Computed values

Mn2VSi in F-43m, No. 216 | PBEsol+DMFT | electronic specific heat coefficient: 57.48 mJ/(mol K²)
Ti4HfC4 in I4/m, No. 87 | PBEsol+DMFT | electronic specific heat coefficient: 5.598 mJ/(mol K²)
RuSn2 in I4/mcm, -2% biaxial strain in the (110) plane | PBEsol+DMFT | electronic specific heat coefficient: 5.496 mJ/(mol K²)
Ni5Cu2Au2 in Immm, No. 71, -2% equibiaxial strain in (001) | PBEsol+DMFT | electronic specific heat coefficient: 67.842 mJ/(mol K²)